Calculated properties

When Si2GeSn in Cm, monoclinic is calculated with PET-OMAD-S (machine-learned potential), the minimum optical phonon frequency ω_min at the Γ point (imaginary modes negative) is 38.60 cm⁻¹.

When Sr4SiGeO8 in F222, orthorhombic (+0.75% shear strain between [100] and [001]) is calculated with B3LYP, the minimum optical phonon frequency ω_min at the Γ point (imaginary modes negative) is 74.76 cm⁻¹.

When HfZrRuZn in I4/mmm, tetragonal (on the lattice of HfNbRuZn) is calculated with hybrid DFT (HSE06), the minimum optical phonon frequency ω_min at the Γ point (imaginary modes negative) is 104.5 cm⁻¹.

When LiInS2 (Pna21) is measured, the refractive index is 2.2344 (single crystal, at 650 nm, greatest principal value, as-grown). We ran DFT-PBEsol on LiInS2 (lithium indium disulfide) in P3m1, trigonal and found that its minimum optical phonon frequency ω_min at the Γ point (imaginary modes negative) is 108.1 cm⁻¹, its mean high-frequency relative permittivity is 5.932, its long-wavelength index of refraction (isotropic average) is 2.436 and its optical anisotropy Δn (ne − no) is -0.361.

When Fe3PdNi6 in P21/m is calculated with DFT-PBEsol, the minimum optical phonon frequency ω_min at the Γ point (imaginary modes negative) is 103.3 cm⁻¹.

We ran DFT-PBEsol on Ca3Ga2As4 in C2/c, monoclinic (on the lattice of Ca3Ga2P4) and found that its minimum optical phonon frequency ω_min at the Γ point (imaginary modes negative) is 64.76 cm⁻¹.

We ran r2SCAN+D3(BJ) on ZrS2 (zirconium disulphide) in R-3m, rhombohedral and found that its minimum optical phonon frequency ω_min at the Γ point (imaginary modes negative) is 20.72 cm⁻¹.

We ran DFT-PBEsol on AgCuAl2 in R3m, rhombohedral and found that its minimum optical phonon frequency ω_min at the Γ point (imaginary modes negative) is 68.65 cm⁻¹, its phonon resistivity ρph perpendicular to c at T = 300 K is 10.30 μΩ·cm, its ρc (phonon-limited, 300 K) is 9.628 μΩ·cm, its λep is 0.455 and its electron mean free path (EMFP) at 300 K is 10.50 nm.

When CdHg5S2Se4 in P1, triclinic (+1% biaxial strain in the (001) plane) is calculated with optPBE-vdW, the minimum optical phonon frequency ω_min at the Γ point (imaginary modes negative) is 17.07 cm⁻¹.

When BaHfSb2 in R-3m, rhombohedral is calculated with hybrid DFT (HSE06), the minimum optical phonon frequency ω_min at the Γ point (imaginary modes negative) is 76.26 cm⁻¹.

We ran PET-OMat-S (machine-learned potential) on CaPdCuGa2 in I-4m2, tetragonal and found that its minimum optical phonon frequency ω_min at the Γ point (imaginary modes negative) is 36.30 cm⁻¹.

When HfMoSi2C4 in P3m1, trigonal is calculated with MACE-MPA-0 (machine-learned potential) (remark: doubtful: it relaxed to a cell whose proportions differ from the given one's by over 8%), the minimum optical phonon frequency ω_min at the Γ point (imaginary modes negative) is 71.61 cm⁻¹.

When Sc4SiSe3 in I4/mmm (-2% uniaxial strain along [100]) is calculated with DFT-PBEsol, the minimum optical phonon frequency ω_min at the Γ point (imaginary modes negative) is 93.77 cm⁻¹.

We ran DFT (r2SCAN) on PdAg5 in Cmmm (+2.4% biaxial strain in the (100) plane) and found that its minimum optical phonon frequency ω_min at the Γ point (imaginary modes negative) is 80.85 cm⁻¹.

When BiAlF6 in R-3, rhombohedral (at 8 GPa) is calculated with PET-MAD-S 1.6 (machine-learned potential), the minimum optical phonon frequency ω_min at the Γ point (imaginary modes negative) is 88.44 cm⁻¹.

We ran DFT-PBEsol on Pd3Zn in Pm-3m, cubic (+0.75% biaxial strain in the (001) plane) and found that its minimum optical phonon frequency ω_min at the Γ point (imaginary modes negative) is 135.6 cm⁻¹.